Simulation summary

Cs2MgH4 [I4/mmm]
functional: DFT-PBE
density: 3.46 g/cm³
energy above competing phases: 6 meV/atom
cohesive energy: 1.94 eV/atom

NbMo3 [P2/m]
functional: DFT-r2SCAN
Poisson's ratio (Hill average): 0.312
longitudinal speed of sound in a polycrystal: 6.312 km/s
transverse speed of sound in a polycrystal: 3.302 km/s
elastic Debye temperature: 435.2 K

Na4Al3I13 [R3m]
functional: DFT-PBE
density: 1.94 g/cm³
energy above competing phases: 20 meV/atom
cohesive energy: 2.51 eV/atom

Fe2MoGa [Fm-3m]
functional: DFT-r2SCAN
magnetic moment: 0.00 μB/atom

wurtzite magnesium telluride
functional: PET-OMAD-S (machine-learned potential)
elastic constant C44: 10.06 GPa
Poisson's ratio (Hill average): 0.358
longitudinal speed of sound in a polycrystal: 3.694 km/s
transverse speed of sound in a polycrystal: 1.739 km/s
elastic Debye temperature: 181.0 K

V [Im-3m], +0.75% biaxial strain in the (110) plane
functional: DFT-PBEsol
electrons' mean free path at 300 K: 1.598 nm

tin(IV) oxide [#122]
functional: mBJ
electron effective mass: 0.67 m_e
experiment: SnO2 (P42/mnm): electron mass = 0.3 m_e (density-of-states)

Rh2SiP [#11]
functional: DFT-PBEsol
magnetic moment: 0.00 μB/atom

CaC2-I [I4/mmm], -3% uniaxial strain along [110]
functional: DFT-r2SCAN
mean transverse strain: 0.388 %

InSbSeTe2 [R3m], sheet, 3 layers
functional: DFT (LDA)
remark: doubtful
work function: 5.00 eV

ZrCo4P2 [P42/mnm]
functional: DFT-PBEsol
formation energy: -0.86 eV/atom

Pd7Be [#155]
functional: DFT-r2SCAN
density: 11.03 g/cm³
energy above competing phases: 72 meV/atom
cohesive energy: 4.18 eV/atom
states at Fermi level: 1.20 per eV per atom

ZrHS [#129]
functional: DFT-r2SCAN
magnetic moment: 0.00 μB/atom

Cs2BaF4 [Pnma]
functional: r2SCAN+rVV10
density: 4.34 g/cm³
cohesive energy: 4.33 eV/atom

CsLi2LaAs2 [#164]
functional: DFT-HSE06
calculated least direct gap: 1.51 eV

Ti2Te2P, free-standing 2D crystal, bilayer, one layer rotated by 180°, Te directly above P
functional: rev-vdW-DF2
density of states within about 0.2 eV of the Fermi level: 0.479 states/eV per atom